Task: estimate the DFT (PBE) result for CsLi2Pt6 (P-62m).
Answer: total spin moment 0.00 μB/formula unit

Task: estimate the OFR2 result for Mn2Pd3Au6 (C2/m) (remark: other calculations of this phase find no net moment).
Answer: magnetic moment 8.62 μB per formula unit

Q: What does r²SCAN+rVV10 give for Eu2SiTe2S2 (P21/m)?
A: The magnetic moment is 14.0 μB per formula unit.

Q: What does r2SCAN meta-GGA give for ZrNiSi (F-43m)?
A: The total magnetic moment is 0.00 μB per formula unit.

Q: What does r2SCAN meta-GGA give for NdCd6 (I4/mmm) (remark: 4f moments left out)?
A: The magnetic moment is 0.00 μB per formula unit.

Task: estimate the r2SCAN meta-GGA result for PtSn4 (Ccce).
Answer: net moment per formula unit 0.00 μB

Q: What does r2SCAN meta-GGA give for ThCoAu (P63/mmc) (remark: another spin order may be lower)?
A: The net moment per formula unit is 1.04 μB.

Q: What does DFT (PBEsol) give for FeB-type YPt (Pnma)?
A: The net moment m per formula unit is 0.00 μ_B.